Simulation summary

Within DFT-r2SCAN, MnRh3Al2 in P-3m1 is found to have a colour CIELAB (L*) of 75, a colour CIELAB (a*) of -1, a colour CIELAB (b*) of 3 and a colour CIELAB (C*) of 3.

Within DFT-r2SCAN, CaLaCu₂ in #225 is found to have a colour CIELAB (L*) of 73, a colour CIELAB (a*) of -13, a colour CIELAB (b*) of -3 and a colour CIELAB (C*) of 14.

Within r2SCAN+rVV10, Co2AsTe2 in P63/mmc is found to have a colour CIELAB (L*) of 73, a colour CIELAB (a*) of 7, a colour CIELAB (b*) of -1 and a colour CIELAB (C*) of 7.

Within DFT-r2SCAN, Ti2ReB2 in P4/mbm is found to have a colour CIELAB (L*) of 74, a colour CIELAB (a*) of 4, a colour CIELAB (b*) of -2 and a colour CIELAB (C*) of 4.

LaIn₂SnTe₄ in #10 was studied in r2SCAN+rVV10, where its colour CIELAB (L*) equals 74, its colour CIELAB (a*) equals 3, its colour CIELAB (b*) equals -2 and its colour CIELAB (C*) equals 4.

Ni₆Au₂NS in #166 was studied in DFT-r2SCAN, where its colour CIELAB (L*) equals 70, its colour CIELAB (a*) equals 1, its colour CIELAB (b*) equals 2 and its colour CIELAB (C*) equals 2.

Ti₃Pd₂Al₂ in #166 was studied in DFT-r2SCAN, where its colour CIELAB (L*) equals 77, its colour CIELAB (a*) equals -1, its colour CIELAB (b*) equals 4 and its colour CIELAB (C*) equals 4.

Within r2SCAN+rVV10, CaScTe₂ in #166 is found to have a colour CIELAB (L*) of 50, a colour CIELAB (a*) of -1, a colour CIELAB (b*) of -10 and a colour CIELAB (C*) of 10.

Y3InO in Ama2 was studied in r2SCAN+rVV10, where its colour CIELAB (L*) equals 76, its colour CIELAB (a*) equals -1, its colour CIELAB (b*) equals 7 and its colour CIELAB (C*) equals 7.

Within DFT-r2SCAN, CaLaGa in #194 is found to have a colour CIELAB (L*) of 80, a colour CIELAB (a*) of -2, a colour CIELAB (b*) of 1 and a colour CIELAB (C*) of 2.

Within DFT-r2SCAN, Pd6Au5As in Immm is found to have a colour CIELAB (L*) of 81, a colour CIELAB (a*) of 1, a colour CIELAB (b*) of 6 and a colour CIELAB (C*) of 6.

Within DFT-r2SCAN, Mg₅Pt₆Zn in #65 is found to have a colour CIELAB (L*) of 82, a colour CIELAB (a*) of 2, a colour CIELAB (b*) of 3 and a colour CIELAB (C*) of 4.

Within DFT-r2SCAN, dimolybdenum carbide (Mo₂C) in #58 is found to have a colour CIELAB (L*) of 79, a colour CIELAB (a*) of 1, a colour CIELAB (b*) of 2 and a colour CIELAB (C*) of 2.

ZrTiCo₂ in #225 was studied in DFT-r2SCAN, where its colour CIELAB (L*) equals 75, its colour CIELAB (a*) equals 2, its colour CIELAB (b*) equals -3 and its colour CIELAB (C*) equals 3.

Within DFT-r2SCAN, La₂RhPd₄Sb₃ in #115 is found to have a colour CIELAB (L*) of 72, a colour CIELAB (a*) of 1, a colour CIELAB (b*) of 4 and a colour CIELAB (C*) of 4.

Within DFT-r2SCAN, Zr₅Mn₄In in #123 is found to have a colour CIELAB (L*) of 78, a colour CIELAB (a*) of 1, a colour CIELAB (b*) of 4 and a colour CIELAB (C*) of 4.